Simulation summary

Y4PTe3 (Cmmm) by r2SCAN+rVV10 => average Bader volume of Y 16.7 Å^3, average Bader volume of P 32.5 Å^3, average Bader volume of Te 40.2 Å^3
α-Al$_2$O$_3$, vacancy-C pair (V$_{\mathrm{Al}}$–C$_{\mathrm{Al}}$) by PBE0 (remark: C_Al–v_Al(-3) may not be converged; C_Al–v_Al(-4) may not be converged) => E(3−/4−) - E$_{VBM}$ 6.91 eV